tetragonal InCuCl₄ in P4̄2c by r2SCAN+rVV10 => net magnetic moment 0.0 μB per atom
monoclinic InV₂O₆ in C2/m, +2.25% biaxial strain parallel to (001), zero out-of-plane strain by r2SCAN => net magnetic moment 0.1 μB per atom